According to revTPSS, Ga$_{2}$MgTe$_{4}$ (C2) has a unit cell volume of 452.2 Å³, a number of formula units Z of 2 and a volume per atom of 32.30 Å³.
According to WC, V$_{4}$NbMo (F-43m) has a unit cell volume of 344.2 Å³ and a number of formula units Z of 4.
According to r²SCAN+U, Ni$_{3}$Cd$_{4}$Mg$_{14}$O$_{21}$ (C2/m) has a volume of the conventional unit cell of 842.5 Å³, a number of formula units Z of 2 and a volume per atom of 10.03 Å³.
At the TM level, In$_{2}$CdS$_{4}$ (I-42m) shows a volume of the conventional unit cell of 349.9 Å³ and a number of formula units Z of 2.
At the PBE level, 4H-ZnS shows a cell volume V (Z = 4) of 161.8 Å³.
At the HSE06 level, AlLaH$_{6}$ (R-3m) shows a unit-cell volume (hexagonal axes) of 230.2 Å³ and a number of formula units Z of 3.
According to r2SCAN, Zr2Ni (I4/mmm) has a unit cell volume (6 atoms) of 110.9 Å³ and a volume per atom of 18.48 Å³.
According to HSE12s, ZrNi2B2 (I4/mmm) has a cell volume (Z = 2) of 101.5 Å³.
At the r2SCAN level, Er3PdGe3 (#12) shows a cell volume V (Z = 4) of 578.5 Å³.
At the r2SCAN level, AlScCu$_{2}$S$_{3}$Se (P1) shows a unit cell volume (Z = 1) of 162.5 Å³.
At the MACE-MPA-0 (machine-learned potential) level, AgCuSnSe3 (Cm) shows a unit-cell volume of 313.8 Å³ and a number of formula units Z of 2.
At the r2SCAN level, TiLi$_{2}$TeO$_{6}$ (Pnn2) shows a cell volume (Z = 2) of 209.0 Å³.
According to PET-OMat-S (machine-learned potential), Ir$_{2}$FeGe (Fm-3m) has a unit cell volume of 224.5 Å³, a number of atoms in the cell of 16 and a volume per atom of 14.03 Å³.
At the r²SCANh level, Sillén-type BiBaO$_{2}$Br shows a volume of the conventional unit cell of 464.4 Å³ and a number of formula units Z of 4.
According to r2SCAN, AgZn2GaSe4 (I-42m) has a cell volume V (Z = 2) of 380.0 Å³ and a volume per atom of 23.75 Å³.
At the r²SCAN+rVV10 level, CaB2C4 (Amm2) shows a volume of the unit cell of 157.4 Å³, a number of atoms in the cell of 14 and a volume per atom of 11.24 Å³.